Simulation summary

Task: estimate the r2SCAN, against HSE06's band edges result for interstitial H in BaAgCuTe2 (P4/nmm).
Answer: defect formation energy of interstitial hydrogen in the +1 charge state for EF at the top of the valence band 1.39 eV